Computed values

Hf2TiNi4As4 in Pm by r²SCAN => density of states at the Fermi energy including spin-orbit interaction 0.22 per eV per atom
Sc6Ni2Ga in Immm, no. 71 by r²SCAN => Sc 3d orbital occupancy per atom 1.8, DOS-weighted average of E − E_F over occupied Sc 3d states -1.44 eV, Ni 3d orbital occupancy per atom 8.9, DOS-weighted average of E − E_F over occupied Ni 3d states -2.34 eV, Ga 4s orbital occupancy per atom 1.3, DOS-weighted average of E − E_F over occupied Ga 4s states -6.42 eV
Hf2AlO5 in Cmcm, no. 63, on the lattice of Ti2AlO5 by r²SCAN => DOS near E_F (about ±0.4 eV) 0.125 states/eV per atom
HfTaZnGa4Si in Pmm2, no. 25 by r²SCAN => elastic shear modulus 97 GPa, Young's modulus E 233 GPa
Hf2Pd9Au in P4/mmm by r²SCAN => formation enthalpy -0.65 eV per atom
Ca3Mg in P4/mmm, no. 123 by r²SCAN => plasma frequency ω_p 4.57 eV, Fermi velocity v_F (rms) 5.53 ×10⁵ m/s, resistivity–mean free path product (ρλ) 14.4 ×10⁻¹⁶ Ω m², smallest principal plasma frequency 4.44 eV, maximum plasma energy ħω_p 4.81 eV, ρλ along the most favorable axis 12.9 ×10⁻¹⁶ Ω m²
ZnS0.5Te0.5/AlAs0.0625P0.75Sb0.1875 on Ge(110) by HSE06 + spin-orbit coupling => valence band discontinuity ΔE_v (positive if higher in ZnS0.5Te0.5) -0.169 eV, computed band gap of ZnS0.5Te0.5 2.200 eV, computed band gap of AlAs0.0625P0.75Sb0.1875 1.597 eV
Sc2ZrRu3Si3 in Amm2 by r²SCAN => net spin moment 0.01 μ_B/atom